Simulation summary

Crystal & Method & Remark & Result \\
\hline
BeSe(110) deposited on WSe$_{2}$(0001) & r2SCAN+rVV10 & - & work of separation 0.232 J/m²; shortest distance across 3.52 Å; interface dipole -0.0377 eV \\
InOF(100) deposited on SiGe(110) & r2SCAN+rVV10 & - & work of separation 2.05 J/m²; shortest distance across 1.66 Å; interface dipole 0.71 eV \\
Cd(0001) coating on Mn5Si3-type Ti$_{5}$Si$_{3}$(10$\bar{1}$0) & r2SCAN+rVV10 & - & work of separation 1.50 J/m²; work of adhesion (at most twice the metal's surface energy) 0.92 J/m²; contact angle 0 degrees; spacing 2.25 Å \\
P42/mnm IrO2(101) on P63/mmc Er(10-10), fit 3 & r2SCAN+rVV10 & - & work of separation 5.98 J/m²; shortest distance across 2.08 Å; contact potential 1.84 eV \\
cubic LaAlO$_{3}$(110) deposited on LaGaO$_{3}$(001) & r2SCAN+rVV10 & - & work of separation 3.51 J/m²; shortest distance across 1.90 Å; interface dipole -0.03 eV \\
As$_{2}$Se$_{3}$(010) deposited on Rb$_{2}$TeCl$_{6}$(110) & r2SCAN+rVV10 & - & work of separation 0.14 J/m²; shortest distance across 3.22 Å; interface dipole 0.07 eV \\
Pm-3m TiIr3(111) on P63/mmc Sm(0001) & r2SCAN+rVV10 & - & work of separation 3.98 J/m²; shortest distance across 2.67 Å; contact potential 1.65 eV \\
TeO$_{3}$(10$\bar{1}$1) deposited on AlN(10$\bar{1}$0) & r2SCAN+rVV10 & - & work of separation 3.05 J/m²; shortest distance across 1.53 Å; interface dipole 2.35 eV \\
CoAl(110) coating on Al-terminated 211 MAX-type Ti$_{2}$AlN(0001) & r2SCAN+rVV10 & - & work of separation 3.56 J/m²; work of adhesion (at most twice the metal's surface energy) 3.56 J/m²; contact angle 70.7 degrees; spacing 2.06 Å \\
Al$_{4}$CO$_{4}$(010) deposited on PbO(100) & r2SCAN+rVV10 & - & work of separation 0.29 J/m²; shortest distance across 3.07 Å; interface dipole 0.48 eV \\
F-43m GaN(110) on R-3m Sb2Te3(0001) & r2SCAN+rVV10 & - & work of separation 0.373 J/m²; shortest distance across 3.00 Å; interface dipole 0.414 eV \\
Gd$_{2}$BiO$_{2}$(101) deposited on NbIr(100) & r2SCAN+rVV10 & - & work of separation 2.33 J/m²; shortest distance across 2.03 Å; contact potential -0.23 eV \\
Y$_{3}$Ge$_{4}$(001) deposited on Zr$_{5}$Te$_{4}$(100) & r2SCAN+rVV10 & - & work of separation 1.20 J/m²; shortest distance across 2.86 Å; contact potential 0.947 eV \\
ZnSe(111)A deposited on SrZn$_{2}$P$_{2}$(0001) & r2SCAN+rVV10 & - & work of separation 0.916 J/m²; shortest distance across 2.52 Å; interface dipole -0.151 eV \\
P63mc CdSe(10-10) on Fm-3m PbS(111) & r2SCAN+rVV10 & - & work of separation 0.52 J/m²; shortest distance across 2.62 Å; interface dipole 1.06 eV \\
Cu$_{3}$TaS$_{4}$(110) deposited on orthorhombic CsPbBr$_{3}$(010) & r2SCAN+rVV10 & - & work of separation 0.606 J/m²; shortest distance across 2.34 Å \\
Mg(0001) coating on W-terminated CuAl2-type W$_{2}$B(001) & r2SCAN+rVV10 & - & work of separation 2.83 J/m²; work of adhesion (at most twice the metal's surface energy) 1.33 J/m²; contact angle 0 degrees; spacing 2.38 Å \\
Pm-3m NbO(100) on Fm-3m NiSi2(110) & r2SCAN+rVV10 & - & work of separation 3.22 J/m²; shortest distance across 2.49 Å; contact potential -1.74 eV \\
NaTmS$_{2}$(0001) deposited on CuAlSe$_{2}$(101) & r2SCAN+rVV10 & - & work of separation 0.240 J/m²; shortest distance across 2.89 Å; interface dipole -0.640 eV \\
Zr$_{9}$S$_{2}$(110) deposited on NiSi$_{2}$(110) & r2SCAN+rVV10 & - & work of separation 3.77 J/m²; shortest distance across 2.55 Å; contact potential -1.29 eV \\
HfS$_{3}$(001) deposited on Na$_{4}$OI$_{2}$(001) & r2SCAN+rVV10 & - & work of separation 0.210 J/m²; shortest distance across 3.42 Å; interface dipole 0.167 eV \\
Ag(111) coating on TiO$_{2}$(001) (anatase type) & r2SCAN+rVV10 & this method failed a lab check: a work of adhesion's change between two substrates & work of separation 0.72 J/m²; work of adhesion (at most twice the metal's surface energy) 0.72 J/m²; contact angle 115 degrees \\
hexagonal BN(0001) deposited on BiOI(001) & r2SCAN+rVV10 & - & work of separation 0.27 J/m²; shortest distance across 3.58 Å; interface dipole -0.18 eV \\
KN$_{3}$(001) deposited on monoclinic Ga$_{2}$O$_{3}$(100) & r2SCAN+rVV10 & - & work of separation 0.355 J/m²; shortest distance across 2.20 Å; interface dipole -0.363 eV \\
P-4m2 HgCdTe2(001) [zincblende (100)] on P4/nmm BiOBr(001) & r2SCAN+rVV10 & - & work of separation 0.21 J/m²; shortest distance across 3.56 Å \\
LuTaO$_{4}$(010) deposited on trigonal La$_{2}$O$_{3}$(0001) & r2SCAN+rVV10 & - & work of separation 1.26 J/m²; shortest distance across 2.15 Å; interface dipole 1.03 eV \\
cubic TaN(100) deposited on Lu$_{2}$O$_{3}$(100) & r2SCAN+rVV10 & this method failed a lab check: work of separation & work of separation 1.79 J/m² \\
NiSi(111) deposited on Al$_{2}$Ge$_{2}$O$_{7}$(100) & r2SCAN+rVV10 & this method failed a lab check: work of separation & work of separation 1.35 J/m² \\
LaZn(110) deposited on NdZn(110) & r2SCAN+rVV10 & - & work of separation 2.10 J/m²; shortest distance across 3.15 Å; contact potential -0.28 eV \\
F-43m CdTe(110) on F-43m Li2AgSb(110) & r2SCAN+rVV10 & - & work of separation 0.955 J/m²; shortest distance across 2.79 Å; interface dipole -0.0849 eV \\
Fm-3m KF(100) on Pm-3m LaAlO3(110), fit 2 & r2SCAN+rVV10 & - & work of separation 0.564 J/m²; shortest distance across 2.45 Å; interface dipole -2.04 eV \\
Ag$_{2}$BaSnS$_{4}$(001) deposited on La$_{2}$SiO$_{5}$(100) & r2SCAN+rVV10 & - & work of separation 0.66 J/m²; shortest distance across 2.53 Å; interface dipole 1.08 eV \\